When Cr2In4Se7S [Cm] is calculated with r2SCAN meta-GGA, the unit cell volume is 696.1 Å³, the number of formula units Z is 2 and the volume per atom is 24.86 Å³.